Calculated properties

## MgInAlS4 (space group I-4), at 300 K
r²SCAN results
lattice thermal conductivity: 8.0 W/(m K)
isotopically pure lattice thermal conductivity: 8.0 W/(m K)
lattice thermal conductivity in 100 nm grains: 3.6 W/(m K)
lattice thermal diffusivity: 5.3 mm²/s
isochoric heat capacity: 1.50 MJ/(m³ K)
heat capacity weighted anharmonic linewidth percent of frequency: 1.1

## sarcopside-type Mg3(PO4)2, at T = 300 K
r²SCAN results
lattice thermal conductivity (a): 6.5 W/(m K)
lattice thermal conductivity (b): 9.9 W/(m K)
lattice thermal conductivity (c): 7.0 W/(m K)